Simulation summary

Task: estimate the r2SCAN meta-GGA result for Al1 Cu6 Y2 (space group P-3m1, trigonal).
Answer: states at the Fermi level per eV per atom of its element (Y 4d) 0.76, states at the Fermi level per eV per atom of its element (Cu 3d) 0.094 and states at the Fermi level per eV per atom of its element (Al 3p) 0.47